Q: What does r2SCAN give for La₃Rh₄In₇ (C2/m, no. 12)?
A: The nearest neighbours (Rh–In) is 2.67 Å and the nearest neighbours (La–Rh) is 3.02 Å.

Task: estimate the r2SCAN result for ordered GaAs₀.₅Sb₀.₅ (Cm, no. 8).
Answer: lowest optical phonon at the zone centre (negative if imaginary) 50.71 cm⁻¹

Task: estimate the r²SCAN+rVV10 result for Cs₃LiPu₂S₆ (C2/m, no. 12).
Answer: site moments (Pu) 4.03 μB

Task: estimate the r²SCAN+rVV10 shifted to the HSE06 gap result for Cs₂CaThTe₄ (P2/m, no. 10).
Answer: calculated onset above band gap 0.64 eV, onset of direct absorption at 10 per μm 2.86 eV, direct absorption at 589 nm 0.054 per μm and efficiency of an ideal solar cell 0.5 μm thick by direct absorption 10.0 %

Task: estimate the HSE06 result for Ag₂Cu (P6₃/mmc, no. 194).
Answer: density of states within about 0.2 eV of the Fermi level 0.231 states/eV per atom

Task: estimate the r2SCAN result for CuAgSn (F-43m, no. 216).
Answer: formation energy 0.09 eV/atom

Q: What does r2SCAN give for BaPt2S3 (P41212)?
A: The electron mass (in the ab plane) is 1.2 m_e and the electron mass (along c) is 0.72 m_e.

Task: estimate the r2SCAN result for CaCoIn5 (P4/mmm).
Answer: log moment slope with log volume 3.54 and hydrostatic bulk modulus 57.2 GPa